Calculated properties

* hexagonal CoNiP [P-62m]: r2SCAN meta-GGA Ni quadrupolar coupling constant C$_Q$ (absolute value) 9.98 MHz, highest-frequency Ni NQR line 5.38 MHz
* La2Cr2C2N [C2/m]: r2SCAN meta-GGA Cr quadrupolar coupling constant C$_Q$ (absolute value) 12.8 MHz, highest-frequency Cr NQR line 6.61 MHz, principal EFG component V$_{zz}$ at the C site 1.23 ×10²¹ V/m², EFG asymmetry parameter η at the C site 0.81, principal EFG component V$_{zz}$ at the N site 1.00 ×10²¹ V/m², EFG asymmetry parameter η at the N site 0.71
* I4 In1 Rb1 Zn1 [#11]: r2SCAN+rVV10 Zn quadrupolar coupling constant C$_Q$ (absolute value) 3.27 MHz, highest-frequency Zn NQR line 0.879 MHz, principal EFG component V$_{zz}$ at the In site -1.40 ×10²¹ V/m², EFG asymmetry parameter η at the In site 0.17, In quadrupolar coupling constant C$_Q$ (absolute value) 26.2 MHz, highest-frequency In NQR line 4.36 MHz
* Ga3 Pd1 Pt1 Rh1 Sc3 [#174]: r2SCAN meta-GGA Ga quadrupolar coupling constant C$_Q$ (absolute value) 19.6 MHz, highest-frequency Ga NQR line 9.81 MHz
* Na2 O8 Ti3 Zn1 [#160]: r2SCAN meta-GGA Ti quadrupolar coupling constant C$_Q$ (absolute value) 28.0 MHz, highest-frequency Ti NQR line 5.96 MHz
* Ti2Pd2Pt5 [C2/m]: r2SCAN meta-GGA Pd quadrupolar coupling constant C$_Q$ (absolute value) 57.9 MHz, highest-frequency Pd NQR line 16.0 MHz
* Ga4 Ti2 Tm1 [#139]: r2SCAN meta-GGA Ga quadrupolar coupling constant C$_Q$ (absolute value) 28.0 MHz, highest-frequency Ga NQR line 14.3 MHz
* Gd1 I1 Na2 O6 [#14]: r2SCAN meta-GGA Gd quadrupolar coupling constant C$_Q$ (absolute value) 139 MHz, highest-frequency Gd NQR line 79.4 MHz, principal EFG component V$_{zz}$ at the I site -0.51 ×10²¹ V/m², EFG asymmetry parameter η at the I site 0.84, I quadrupolar coupling constant C$_Q$ (absolute value) 8.50 MHz, highest-frequency I NQR line 2.31 MHz
* Au5 Ga2 La1 Sn1 [#123]: r2SCAN meta-GGA Ga quadrupolar coupling constant C$_Q$ (absolute value) 6.24 MHz, highest-frequency Ga NQR line 3.12 MHz, principal EFG component V$_{zz}$ at the Sn site -3.17 ×10²¹ V/m², EFG asymmetry parameter η at the Sn site 0.00
* Sr2YAlCr2O7 [Ima2]: r2SCAN+U Cr quadrupolar coupling constant C$_Q$ (absolute value) 14.4 MHz, highest-frequency Cr NQR line 7.24 MHz
* Mn2ZrWO8 [Cmmm]: r2SCAN+U Zr quadrupolar coupling constant C$_Q$ (absolute value) 31.9 MHz, highest-frequency Zr NQR line 9.55 MHz, principal EFG component V$_{zz}$ at the W site 26.0 ×10²¹ V/m², EFG asymmetry parameter η at the W site 0.29
* SrCa2Si6 [C2/m]: r2SCAN meta-GGA Ca quadrupolar coupling constant C$_Q$ (absolute value) 1.14 MHz, highest-frequency Ca NQR line 0.243 MHz
* Pd1 Pt1 Zn1 Zr1 [#119]: r2SCAN meta-GGA Pd quadrupolar coupling constant C$_Q$ (absolute value) 35.0 MHz, highest-frequency Pd NQR line 10.5 MHz, principal EFG component V$_{zz}$ at the Zn site 0.13 ×10²¹ V/m², EFG asymmetry parameter η at the Zn site 0.00, Zn quadrupolar coupling constant C$_Q$ (absolute value) 0.371 MHz, highest-frequency Zn NQR line 0.111 MHz
* Cm$_2$O$_2$S [#164]: r2SCAN meta-GGA S quadrupolar coupling constant C$_Q$ (absolute value) 2.30 MHz, highest-frequency S NQR line 1.15 MHz
* RbMgMnCl5 [C2/c]: r2SCAN+U+rVV10 Mg quadrupolar coupling constant C$_Q$ (absolute value) 6.58 MHz, highest-frequency Mg NQR line 1.85 MHz, principal EFG component V$_{zz}$ at the Mn site 1.79 ×10²¹ V/m², EFG asymmetry parameter η at the Mn site 0.82, Mn quadrupolar coupling constant C$_Q$ (absolute value) 14.2 MHz, highest-frequency Mn NQR line 3.88 MHz
* LaCoP [P63/mmc]: r2SCAN meta-GGA Co quadrupolar coupling constant C$_Q$ (absolute value) 51.0 MHz, highest-frequency Co NQR line 10.9 MHz, principal EFG component V$_{zz}$ at the P site 0.25 ×10²¹ V/m², EFG asymmetry parameter η at the P site 0.00
* Pd1 Pt1 Sr2 Zn1 [#44]: r2SCAN meta-GGA Pd quadrupolar coupling constant C$_Q$ (absolute value) 214 MHz, highest-frequency Pd NQR line 58.7 MHz, principal EFG component V$_{zz}$ at the Zn site 8.26 ×10²¹ V/m², EFG asymmetry parameter η at the Zn site 0.74, Zn quadrupolar coupling constant C$_Q$ (absolute value) 24.4 MHz, highest-frequency Zn NQR line 6.73 MHz
* La2Mg15Al2 [R-3m]: r2SCAN meta-GGA Al quadrupolar coupling constant C$_Q$ (absolute value) 4.45 MHz, highest-frequency Al NQR line 1.33 MHz
* K2 Pd3 Tl1 [#166]: r2SCAN meta-GGA Pd quadrupolar coupling constant C$_Q$ (absolute value) 128 MHz, highest-frequency Pd NQR line 35.5 MHz, principal EFG component V$_{zz}$ at the Tl site -48.0 ×10²¹ V/m², EFG asymmetry parameter η at the Tl site 0.00
* Ca3 Ir2 Zn1 [#167]: r2SCAN meta-GGA Zn quadrupolar coupling constant C$_Q$ (absolute value) 31.6 MHz, highest-frequency Zn NQR line 9.48 MHz
* In2 Pd2 Sc1 [#166]: r2SCAN meta-GGA Pd quadrupolar coupling constant C$_Q$ (absolute value) 37.2 MHz, highest-frequency Pd NQR line 11.1 MHz, principal EFG component V$_{zz}$ at the In site -1.63 ×10²¹ V/m², EFG asymmetry parameter η at the In site 0.00, In quadrupolar coupling constant C$_Q$ (absolute value) 30.5 MHz, highest-frequency In NQR line 5.08 MHz
* Hf3Pt3As4 [I-43d]: r2SCAN meta-GGA As quadrupolar coupling constant C$_Q$ (absolute value) 91.5 MHz, highest-frequency As NQR line 45.7 MHz
* Co1 La4 Li1 O8 [#65]: r2SCAN+U Co quadrupolar coupling constant C$_Q$ (absolute value) 181 MHz, highest-frequency Co NQR line 38.7 MHz
* HfZrPt [Fmmm]: r2SCAN meta-GGA Zr quadrupolar coupling constant C$_Q$ (absolute value) 45.9 MHz, highest-frequency Zr NQR line 13.0 MHz